{"compound": "Ba3CaLa2Nb2O12", "space_group": "Pm", "method": "DFT (r2SCAN)", "cell volume [Å³]": 314.1, "number of formula units Z": 1}
{"compound": "Cd1 Hg4", "space_group": "P2_13, No. 198", "method": "DFT (r2SCAN)", "cell volume [Å³]": 520.0, "number of atoms in the cell": 20}
{"compound": "BaAu3Cd2", "space_group": "Cmcm", "method": "DFT (r2SCAN)", "cell volume [Å³]": 597.1, "number of formula units Z": 4, "volume per atom [Å³]": 24.88}
{"compound": "Ga2 Ge3 La4 Si3", "space_group": "C2, No. 5", "method": "hybrid DFT (HSE06)", "cell volume (24 atoms) [Å³]": 546.3}
{"compound": "C3 Ge7 Si4", "space_group": "R3m, No. 160", "method": "DFT (LDA)", "cell volume (hexagonal axes, Z = 3) [Å³]": 693.4}
{"compound": "C1 Si3", "space_group": "R3m, No. 160", "method": "PET-MAD-S 1.6 (machine-learned potential)", "cell volume (hexagonal axes, 12 atoms) [Å³]": 174.8, "volume per atom [Å³]": 14.56}
{"compound": "Ni1 O6 Pb2 Sr1", "space_group": "R3, No. 146", "method": "r2SCAN+U", "cell volume (hexagonal axes) [Å³]": 406.8, "number of atoms in the cell": 30}
{"compound": "Co2 Cu1 Zr3", "space_group": "P4/mmm, No. 123", "method": "DFT-PBEsol", "cell volume [Å³]": 95.02, "number of formula units Z": 1}
{"compound": "In7 Zn5", "space_group": "Pmm2, No. 25", "method": "DFT-PBEsol", "cell volume (Z = 1) [Å³]": 250.6}
{"compound": "C2 Cu1 Sn1 Zr4", "space_group": "P-6m2, No. 187", "method": "r2SCAN+D3(BJ)+SOC", "cell volume [Å³]": 134.1, "number of atoms in the cell": 8}
{"compound": "Hf1 O8 Ti2 Zr1", "space_group": "I-4, No. 82", "method": "DFT-PBEsol", "cell volume [Å³]": 252.7, "number of formula units Z": 2}
{"compound": "Ge1 In1 Te2", "space_group": "R-3m, No. 166", "method": "DFT (LDA)", "cell volume (hexagonal axes) [Å³]": 324.4, "number of atoms in the cell": 12}
{"compound": "Rh1 S2 Tl1", "space_group": "R-3m, No. 166", "method": "DFT (r2SCAN)", "cell volume (hexagonal axes, Z = 3) [Å³]": 243.7}
{"compound": "B1 Ca1 Co2 P1", "space_group": "I4mm, No. 107", "method": "DFT-PBEsol", "cell volume [Å³]": 129.7, "number of formula units Z": 2}
{"compound": "B2 Ba1 Cd1 O6 Sr1", "space_group": "Cm, No. 8", "method": "DFT (LDA)", "cell volume [Å³]": 272.7, "number of atoms in the cell": 22, "volume per atom [Å³]": 12.39}
{"compound": "MnPdO4", "space_group": "Cmmm", "method": "r2SCAN+U", "cell volume (Z = 2) [Å³]": 119.0}
{"compound": "La3Ni2Si2", "space_group": "Immm", "method": "DFT (r2SCAN)", "cell volume [Å³]": 323.4, "number of atoms in the cell": 14, "volume per atom [Å³]": 23.10}
{"compound": "CuFeO2 (cuprous ferrite)", "space_group": "R3c, No. 161", "method": "r2SCAN+U", "cell volume (hexagonal axes) [Å³]": 2239, "number of atoms in the cell": 144}
{"compound": "Cs2 Ni3 Se4", "space_group": "Fmmm, No. 69", "method": "BEEF-vdW", "cell volume [Å³]": 1034, "number of formula units Z": 4}
{"compound": "Al2 C2 Ta1 Ti3", "space_group": "P3m1, No. 156", "method": "WC", "cell volume [Å³]": 110.8, "number of atoms in the cell": 8}
{"compound": "Cd1 Hg1 S4", "space_group": "P2_1/c, No. 14", "method": "r2SCAN+rVV10", "cell volume [Å³]": 257.0, "number of formula units Z": 2}
{"compound": "Cu1 Hf1 Mn1 Rh1", "space_group": "F-43m, No. 216", "method": "mBEEF", "cell volume [Å³]": 244.3, "number of atoms in the cell": 16, "volume per atom [Å³]": 15.27}
{"compound": "WReSe4", "space_group": "P21/m", "method": "rev-vdW-DF2", "cell volume [Å³]": 252.9, "number of atoms in the cell": 12}
{"compound": "Li2CdSnS4", "space_group": "I-42m", "method": "PET-OMAD-S (machine-learned potential)", "cell volume [Å³]": 355.4, "number of atoms in the cell": 16}